1. ZnInGaO<sub>4</sub> (R3m), Zn-site Rh (Rh<sub>Zn</sub>): r2SCAN with HSE06 band edges (remark: further charges may be stable) zero phonon line (electron capture at charge +2) 1.60 eV, relaxation energy (electron capture at charge +2) 0.91 eV, mean phonon energy (electron capture at charge +2) 67 meV, lower bound on the Huang Rhys factor (electron capture at charge +2) 13.5, classical barrier to nonradiative capture (electron capture at charge +2) 0.13 eV, emission peak if radiative (electron capture at charge +2) 0.69 eV
2. ZnSc2O4 (Fd-3m), Li on Zn's site: r2SCAN with HSE06 band edges zero phonon line (electron capture at charge 0) 4.44 eV, relaxation energy (electron capture at charge 0) 1.02 eV, mean phonon energy (electron capture at charge 0) 60 meV, lower bound on the Huang Rhys factor (electron capture at charge 0) 17.0, classical barrier to nonradiative capture (electron capture at charge 0) 2.88 eV, emission peak if radiative (electron capture at charge 0) 3.42 eV
3. Li<sub>3</sub>BS<sub>3</sub> (Pnma), S-site Cl (Cl<sub>S</sub>), 8d site (0.08, 0.59, 0.24): r2SCAN with HSE06 band edges zero phonon line (hole capture at charge 0) 2.90 eV, relaxation energy (hole capture at charge 0) 2.12 eV, mean phonon energy (hole capture at charge 0) 46 meV, lower bound on the Huang Rhys factor (hole capture at charge 0) 46.5, classical barrier to nonradiative capture (hole capture at charge 0) 0.07 eV
4. Bi2ScGaO6 (P21/c), O vacancy, site 4e at 0.15 0.19 0.45: r2SCAN with HSE06 band edges (remark: further charges may be stable) zero phonon line (hole capture at charge 0) 2.41 eV, relaxation energy (hole capture at charge 0) 1.02 eV, mean phonon energy (hole capture at charge 0) 35 meV, classical barrier to nonradiative capture (hole capture at charge 0) 0.48 eV, emission peak if radiative (hole capture at charge 0) 1.39 eV, emission width at 300 K (hole capture at charge 0) 0.58 eV
5. Ba<sub>3</sub>SrZn<sub>2</sub>W<sub>2</sub>O<sub>12</sub> (R3m), Sr-site Ho (Ho<sub>Sr</sub>): r2SCAN with HSE06 band edges (remark: further charges may be stable) zero phonon line (hole capture at charge 0) 3.69 eV, relaxation energy (hole capture at charge 0) 0.85 eV, mean phonon energy (hole capture at charge 0) 76 meV, lower bound on the Huang Rhys factor (hole capture at charge 0) 11.2, classical barrier to nonradiative capture (hole capture at charge 0) 2.35 eV, emission peak if radiative (hole capture at charge 0) 2.83 eV
6. AgMg<sub>2</sub>GaS<sub>4</sub> (I-42m), S-site F (F<sub>S</sub>): r2SCAN with HSE06 band edges zero phonon line (hole capture at charge -1) 1.99 eV, relaxation energy (hole capture at charge -1) 0.78 eV, mean phonon energy (hole capture at charge -1) 24 meV, classical barrier to nonradiative capture (hole capture at charge -1) 0.47 eV, emission peak if radiative (hole capture at charge -1) 1.21 eV, emission width at 300 K (hole capture at charge -1) 0.49 eV
7. Ge2P2S6 (Pc), P vacancy, site 2a at 0.83 0.14 0.23: r2SCAN+rVV10 with HSE06 band edges (remark: further charges may be stable) zero phonon line (electron capture at charge +1) 1.50 eV, classical barrier to nonradiative capture (electron capture at charge +1) 0.01 eV
8. CuAlBr4 (P-42c), Mg on Al's site: r2SCAN+rVV10 with HSE06 band edges (remark: further charges may be stable) zero phonon line (electron capture at charge 0) 2.89 eV, relaxation energy (electron capture at charge 0) 0.24 eV, mean phonon energy (electron capture at charge 0) 34 meV, lower bound on the Huang Rhys factor (electron capture at charge 0) 6.9, classical barrier to nonradiative capture (electron capture at charge 0) 7.42 eV, emission peak if radiative (electron capture at charge 0) 2.65 eV
9. SrAgAsO<sub>4</sub> (Cmcm), As-site Mo (Mo<sub>As</sub>): r2SCAN with HSE06 band edges (remark: further charges may be stable) zero phonon line (hole capture at charge 0) 2.60 eV, relaxation energy (hole capture at charge 0) 0.82 eV, mean phonon energy (hole capture at charge 0) 75 meV, lower bound on the Huang Rhys factor (hole capture at charge 0) 11.0, classical barrier to nonradiative capture (hole capture at charge 0) 0.96 eV, emission peak if radiative (hole capture at charge 0) 1.78 eV
10. alpha-AgGaO<sub>2</sub>, antisite Ga on the Ag sublattice (Ga<sub>Ag</sub>): HSE06 (remark: further charges may be stable) zero phonon line (hole capture at charge 0) 1.02 eV, relaxation energy (hole capture at charge 0) 0.53 eV, mean phonon energy (hole capture at charge 0) 47 meV, lower bound on the Huang Rhys factor (hole capture at charge 0) 11.3, classical barrier to nonradiative capture (hole capture at charge 0) 0.11 eV, emission peak if radiative (hole capture at charge 0) 0.48 eV
11. brannerite-type MgV<sub>2</sub>O<sub>6</sub> (C2/m), vanadium-site Si (Si<sub>V</sub>): r2SCAN with HSE06 band edges zero phonon line (electron capture at charge 0) 2.55 eV, relaxation energy (electron capture at charge 0) 1.22 eV, mean phonon energy (electron capture at charge 0) 57 meV, lower bound on the Huang Rhys factor (electron capture at charge 0) 21.5, classical barrier to nonradiative capture (electron capture at charge 0) 0.36 eV, emission peak if radiative (electron capture at charge 0) 1.32 eV
12. LiAsF<sub>6</sub> (R-3), Li self-interstitial (Li<sub>i</sub>): r2SCAN with HSE06 band edges (remark: further charges may be stable) zero phonon line (hole capture at charge 0) 6.42 eV, relaxation energy (hole capture at charge 0) 2.39 eV, mean phonon energy (hole capture at charge 0) 64 meV, lower bound on the Huang Rhys factor (hole capture at charge 0) 37.5, classical barrier to nonradiative capture (hole capture at charge 0) 1.70 eV, emission peak if radiative (hole capture at charge 0) 4.03 eV
13. LiBeN<sub>2</sub>H<sub>5</sub>F<sub>4</sub> (Pna2<sub>1</sub>), F-site Cl (Cl<sub>F</sub>), 4a (0.2, 0.89, 0.8): r2SCAN with HSE06 band edges zero phonon line (electron capture at charge +1) 5.27 eV, relaxation energy (electron capture at charge +1) 2.85 eV, mean phonon energy (electron capture at charge +1) 99 meV, classical barrier to nonradiative capture (electron capture at charge +1) 0.51 eV, emission peak if radiative (electron capture at charge +1) 2.42 eV, emission width at 300 K (electron capture at charge +1) 1.28 eV
14. α-Al2O3 (R-3c), Sn on Al's site: r2SCAN with HSE06 band edges (remark: further charges may be stable) zero phonon line (hole capture at charge -1) 5.86 eV, relaxation energy (hole capture at charge -1) 1.38 eV, mean phonon energy (hole capture at charge -1) 77 meV, lower bound on the Huang Rhys factor (hole capture at charge -1) 17.8, classical barrier to nonradiative capture (hole capture at charge -1) 3.63 eV, emission peak if radiative (hole capture at charge -1) 4.48 eV
15. Sr<sub>2</sub>NbN<sub>3</sub> (C2/c), N-site S (S<sub>N</sub>), site (0.17, 0.34, 0.37), multiplicity 8, Wyckoff letter f: r2SCAN with HSE06 band edges zero phonon line (hole capture at charge 0) 2.38 eV, relaxation energy (hole capture at charge 0) 0.67 eV, mean phonon energy (hole capture at charge 0) 52 meV, lower bound on the Huang Rhys factor (hole capture at charge 0) 12.9, emission peak if radiative (hole capture at charge 0) 1.70 eV
16. ferroelectric LiNbO<sub>3</sub> (R3c), Nb-site Cu (Cu<sub>Nb</sub>): r2SCAN with HSE06 band edges (remark: further charges may be stable) zero phonon line (hole capture at charge -3) 2.65 eV, relaxation energy (hole capture at charge -3) 0.73 eV, mean phonon energy (hole capture at charge -3) 73 meV, lower bound on the Huang Rhys factor (hole capture at charge -3) 9.9, classical barrier to nonradiative capture (hole capture at charge -3) 1.27 eV, emission peak if radiative (hole capture at charge -3) 1.92 eV